{"formula": "Ir3Nb", "sg": "Pm-3m, #221", "xc": "GGA-PBE", "cell volume V (4 atoms) [Å³]": 60.04}
{"formula": "PbSrS2", "sg": "P4/mmm, #123", "xc": "r2SCAN+rVV10", "unit cell volume (Z = 1) [Å³]": 106.8}
{"formula": "Cd6S3Se2Te", "sg": "P3m1", "xc": "r²SCAN", "volume of the unit cell (Z = 1) [Å³]": 336.7, "volume per atom [Å³]": 28.06}
{"formula": "Hf2Al2NbN5", "sg": "R-3m", "xc": "GGA-PBEsol", "unit cell volume (hexagonal axes) [Å³]": 303.2, "number of atoms in the cell": 30}
{"formula": "Al8Cu", "sg": "I4/mmm, #139", "xc": "r²SCAN", "cell volume V (Z = 2) [Å³]": 275.9}
{"formula": "face-centered cubic Co", "xc": "r²SCAN", "cell volume [Å³]": 43.36, "number of atoms in the cell": 4, "volume per atom [Å³]": 10.84}
{"formula": "Ba6SbAsCl2Br4", "sg": "I4/mmm, #139", "xc": "r²SCAN", "cell volume (Z = 2) [Å³]": 1176, "volume per atom [Å³]": 42.01}
{"formula": "Ga3Zr", "sg": "I4/mmm, #139", "xc": "r²SCAN", "unit cell volume (8 atoms) [Å³]": 137.5, "volume per atom [Å³]": 17.19}
{"formula": "GaSb", "xc": "GGA-PBE", "cell volume V (8 atoms) [Å³]": 242.3}
{"formula": "CrTiLi2Se4", "sg": "P2/m, #10", "xc": "GGA-PBEsol", "unit cell volume [Å³]": 145.0, "number of formula units Z": 1, "volume per atom [Å³]": 18.12}
{"formula": "PbNa", "sg": "P4/mmm, #123", "xc": "PBE+D3", "unit-cell volume [Å³]": 55.18, "number of formula units Z": 1, "volume per atom [Å³]": 27.59}
{"formula": "YRhIrSi2", "sg": "P4/nmm", "xc": "r²SCAN", "cell volume (Z = 2) [Å³]": 163.3, "volume per atom [Å³]": 16.33}
{"formula": "ScPtCuGa", "sg": "F-43m", "xc": "r²SCAN", "volume of the conventional unit cell (16 atoms) [Å³]": 246.0, "volume per atom [Å³]": 15.37}
{"formula": "ZnAuZr2", "sg": "P4/mmm, #123", "xc": "r²SCAN", "cell volume (4 atoms) [Å³]": 75.84}
{"formula": "Y2Si", "sg": "I4/mmm", "xc": "r²SCAN", "volume of the conventional unit cell [Å³]": 304.2, "number of atoms in the cell": 12, "volume per atom [Å³]": 25.35}
{"formula": "GeSi7", "sg": "P-4m2, #115", "xc": "WC", "volume of the conventional unit cell [Å³]": 163.3, "number of formula units Z": 1, "volume per atom [Å³]": 20.42}
{"formula": "V5Co7", "sg": "C2/m", "xc": "PET-OMat-S (machine-learned potential)", "unit-cell volume (Z = 2) [Å³]": 275.4}
{"formula": "SnRaNa2Se4", "sg": "I-42m, #121", "xc": "HSE", "conventional cell volume (16 atoms) [Å³]": 498.2}
{"formula": "Pd4La3", "sg": "R-3, #148", "xc": "r²SCAN", "volume of the conventional unit cell (hexagonal axes) [Å³]": 987.4, "number of formula units Z": 6, "volume per atom [Å³]": 23.51}
{"formula": "SnTaS2Te2", "sg": "Imm2, #44", "xc": "SevenNet-l3i5 (machine-learned potential)", "remark": "doubtful: it relaxed to a cell whose proportions differ from the given one's by over 8%", "volume of the unit cell (Z = 4) [Å³]": 810.8}
{"formula": "Mo2TaS5Se", "sg": "Cm, #8", "xc": "PBE+D3(BJ)", "unit cell volume [Å³]": 322.0, "number of atoms in the cell": 18, "volume per atom [Å³]": 17.89}
{"formula": "Pt2Pd2Mg", "sg": "Immm", "xc": "HSE", "volume of the unit cell [Å³]": 151.8, "number of atoms in the cell": 10}
{"formula": "AlGa2FeMn2", "sg": "Pmm2, #25", "xc": "r²SCAN", "volume of the unit cell [Å³]": 81.78, "number of formula units Z": 1, "volume per atom [Å³]": 13.63}
{"formula": "ZrPtSi", "sg": "Pnma", "xc": "r2SCAN+SOC", "volume of the unit cell [Å³]": 195.8, "number of formula units Z": 4, "volume per atom [Å³]": 16.32}